First-principles data

CoP3 (Im-3); HSE06 with spin–orbit coupling; intrinsic carrier density at room temperature 1.8e+17 per cm³; intrinsic carrier density at 600 K 3e+18 per cm³; intrinsic carrier density at 900 K 1.1e+19 per cm³
zinc-blende HgTe; HSE06 with spin–orbit coupling; intrinsic carrier density at room temperature 1.1e+18 per cm³; intrinsic carrier density at 600 K 3.6e+18 per cm³; intrinsic carrier density at 900 K 7.7e+18 per cm³
Lu₂MgGe₂ (P4/mbm); HSE06 with spin–orbit coupling; intrinsic carrier density at room temperature 1.1e+21 per cm³; intrinsic carrier density at 600 K 1.1e+21 per cm³; intrinsic carrier density at 900 K 1.2e+21 per cm³
CaPbO3 (Pnma); r2SCAN with spin–orbit coupling (remark: The undoped crystal's own electrons and holes change the coefficient by 10 μV/K or more up to 10¹⁸ per cm³ at 900 K, and the second set's often at heavier doping and lower temperature too. Those values hang on the gap, and on giving electrons and holes the same relaxation time. r2SCAN usually makes a gap too narrow. HSE06 gives these bands a gap of 1.70 eV); intrinsic carrier density at 900 K 9.7e+16 per cm³
rock-salt PbSe (Fm3̄m); HSE06 with spin–orbit coupling; intrinsic carrier density at room temperature 9.5e+16 per cm³; intrinsic carrier density at 600 K 1.5e+18 per cm³; intrinsic carrier density at 900 K 6.2e+18 per cm³
LiDyGe (P-62m); r2SCAN with spin–orbit coupling (remark: The undoped crystal's own electrons and holes change the coefficient by 10 μV/K or more up to 10²⁰ per cm³ at 300 K, up to 10²⁰ at 600 K and up to 10²¹ at 900 K, and the second set's often at heavier doping and lower temperature too. Those values, of which some even have their sign reversed, hang on the overlap, and on giving electrons and holes the same relaxation time. r2SCAN can close a real gap. In the DFT code and without spin-orbit coupling, HSE06 gives these bands no gap); intrinsic carrier density at room temperature 3.8e+19 per cm³; intrinsic carrier density at 600 K 7.6e+19 per cm³; intrinsic carrier density at 900 K 1.3e+20 per cm³